Simulation summary

crystal, space group, case, method, remark, result
tetragonal Al2CuAsSe2, I-4m2, -, HSE06 + spin-orbit coupling, -, undoped Seebeck coefficient with scattering by density of states (900 K) -959 μV/K
triclinic P2TeO7, P-1, -, r²SCAN, -, static dielectric constant 10.9
Ba2Y2O5, C2/m, -, r²SCAN, -, mean on site force constant (Ba) 120 N/m; mean on site force constant (Y) 227 N/m; mean on site force constant (O) 120 N/m
monoclinic ReW2CsTe3(10-1) surface, P2_1/m, -, r2SCAN+rVV10, -, surface energy 0.27 J/m2
rhombohedral TbTlS2, R-3m, p-type carriers, r2SCAN + spin-orbit coupling, -, "highest power factor over relaxation time (with a coefficient of at least 100 microvolt per K, 900 K) 14 ×10¹⁰ W/(m K² s)"
orthorhombic RuCa6N5, Cmcm, -, r2SCAN and HSE06, -, highest polar longitudinal frequency 789 cm-1
orthorhombic AgNiSc3, Fmmm, -, r²SCAN, -, "electrons per atom (filled shells, Sc 3d) 1.9; band centre from the Fermi level (filled shells, Sc 3d) -1.55 eV; electrons per atom (filled shells, Ni 3d) 8.8; band centre from the Fermi level (filled shells, Ni 3d) -2.39 eV; electrons per atom (filled shells, Ag 4d) 9.7; band centre from the Fermi level (filled shells, Ag 4d) -5.27 eV"
tetragonal Ga3MgGeP5, I-42d, -, "the study of doping limits (r2SCAN, against HSE06's band edges)", -, p-type doping limit above the valence-band top 0.99 eV; n-type doping limit below the conduction-band bottom 0.83 eV; lower doping limit 0.83 eV
monoclinic Pr2(HPO3)3·H2O, P2_1/c, "N at the O position, Wyckoff position 4e at (0.34, 0.12, 0.8), chemical potentials fixed by the host's decomposition products", r2SCAN with HSE06 band edges, -, formation energy with Fermi level at valence band top (charge +1) 1.13 eV; formation energy with Fermi level at valence band top (charge 0) 3.33 eV; formation energy with Fermi level at valence band top (charge -1) 6.65 eV
HfZr2NbO8, I4/mmm, -, mBEEF, doubtful: it includes the strain energy of another functional's geometry, formation energy -3.37 eV/atom
rhombohedral MnCe3Na4Se8, R-3m, -, r2SCAN+rVV10, -, spin polarisation of current 100 %
K3As, P63/mmc, -, r2SCAN+rVV10, -, distance to the next valence band 0.00 eV